Computed values

Within r2SCAN with HSE06 band edges, Sr on Ge's site in zinc-blende GeSi in F-43m (remark: further charges may be stable) is found to have a no. of unpaired e⁻ (charge 0) of 0.00, a no. of unpaired e⁻ (charge -1) of 1 and a no. of unpaired e⁻ (charge -2) of 0.00.

A (11$\bar{2}$0) slab of magnesium vanadium nitride MgVN$_{2}$ in R$\bar{3}$m (7.2 Å thin film) was studied in PBEsol+DMFT, where its long-time d-shell moment in the paramagnet (maximum over sites) equals 0.782 μ_B, its max. d-shell μ$_{inst}$ equals 1.766 μ_B and its quasiparticle mass renormalization equals 1.879.

NaTl2VBr6 in R-3 was studied in HSE06, where its calculated energy gap equals 2.36 eV.

tetragonal Mn2NiGa in I-4m2 was studied in r2SCAN, where its CIE L* equals 76, its CIE a* equals 3, its b* coordinate in CIELAB colour space equals -2 and its chroma (C*$_{ab}$) equals 3.

Al$_{2}$WSiON$_{4}$ in P3m1 (temperature: 300) was studied in Boltzmann equation in r2SCAN+rVV10, where its average lattice thermal conductivity at 300 K from the Boltzmann transport equation with r2SCAN equals 144.33 W/(m·K), its minimum over directions of the lattice thermal conductivity κ$_{l}$ at 300 K from r2SCAN Boltzmann transport equals 5.95 W/(m·K), its anisotropy factor κ$_{lat}$(max)/κ$_{lat}$(min) at T = 300 K from the BTE with the r2SCAN meta-GGA equals 35.91, its average relative linewidth ⟨Γ/ω⟩ at 300 K from the r2SCAN phonon Boltzmann equation equals 0.21 % and its relative coherence contribution to the lattice thermal conductivity at 300 K (BTE, r2SCAN) equals 0.05 %.

Within HSE12s, the platinum silicide PtSi$_{4}$ in Ccce (at p = 2.5 GPa) is found to have a calculated energy gap of 0.00 eV.

Within HSE06+D3, LuScO$_{2}$BrCl in Pmm2 is found to have a calculated lowest direct band-gap energy E$_{dir}$ of 5.141 eV.

Within r2SCAN, Rh2O3(II)-type In$_{2}$O$_{3}$ ([010] axis strained uniaxially by +1.5%) is found to have an ε$_{s}$ of 13.7.

the molybdenum ruthenium boride Mo$_{2}$Ru$_{6}$B in Fm$\bar{3}$m was studied in r2SCAN, where its average volume per atom equals 13.3 Å^3/atom.

Within PBEsol+DMFT at 600 K with U = 2.3 eV, J = 0.7 eV and a fixed double counting, L10 CrPt in P4/mmm (u: 2.3, j: 0.7, double counting: fixed, bands: pbesol, kelvin: 600) is found to have a magnetic-ion contribution to the states at the poorer edge of the DMFT gap (0 if there is no gap or a wide band sets it) of 0.00 %.

Within r2SCAN+rVV10, the lanthanum bismuth antimonide LaBiSb in Cmcm is found to have a volume-normalised absorption cross-section of a small spherical particle in water over 400–700 nm of 14 μm²/μm³ and a volume-normalised absorption cross-section of a small spherical particle in water over 700–1350 nm of 7.0 μm²/μm³.

An Al substitutional on C in 24R-SiC in R3m (position 3a, x/a = 0, y/b = 0, z/c = 0.24) was studied in r2SCAN with HSE06 band edges (remark: further charges may be stable), where its zero-phonon line (ZPL) for hole capture at q = -1 equals 2.25 eV, its relaxation energy E$_{rel}$ (hole capture, initial charge -1) equals 0.32 eV, its mean energy of the phonons coupled to hole capture by a centre of charge -1 equals 91 meV, its HR factor S, lower limit (h⁺ capture, charge state -1) equals 3.5, its classical nonradiative hole-trapping barrier (defect charge -1 before capture) equals 2.97 eV and its emission peak energy for radiative hole capture in charge state -1 equals 1.94 eV.

ScMn2Sn2 in I4/mmm was studied in r2SCAN, where its Bader partial charge averaged over Sc sites equals 1.51 e, its Bader partial charge averaged over Mn sites equals 0.39 e and its Bader partial charge averaged over Sn sites equals -1.15 e.

Within r2SCAN+rVV10 with HSE06 band edges, Eu on Li's site in Li3TlTiS4 in P-43m (in the growth that favours it most) is found to have a defect formation energy of the +2 charge state for E$_{F}$ at the valence band edge of -1.14 eV, a defect formation energy of the +1 charge state for E$_{F}$ at the valence band edge of -0.69 eV, a defect formation energy of the 0 charge state for E$_{F}$ at the valence band edge of 1.92 eV and a defect formation energy of the -1 charge state for E$_{F}$ at the valence band edge of 5.13 eV.

Within HSE06, Sr$_{3}$NF$_{3}$ in P2$_{1}$/m (in the unit cell of Ba$_{3}$NF$_{3}$) is found to have a mean nearest-neighbour distance of 2.495 Å and a mean distance between the Sr site and its first-shell neighbors of 2.734 Å.

Within LAK, the neutral As vacancy (site 3 of 3) in GaAl$_{5}$PAs$_{5}$ in R3 (24-atom simulation cell, with respect to the elemental phases) (remark: doubtful: it includes the strain energy of another functional's geometry) is found to have an E$_{f}$ of 4.47 eV.